Crystal & Space group & Functional & Magnetization M [Bohr magnetons per atom] \\
\hline
Na2MnPt9Si5 & C2 & DFT-r2SCAN & 0.00 \\
Ti5NbSn2 & P-4m2 & DFT-r2SCAN & 0.57 \\
Rb2AgScBr6 & Fm-3m & DFT-r2SCAN & 0.00 \\
CrTiVO6 & P42nm & r2SCAN+U & 0.33 \\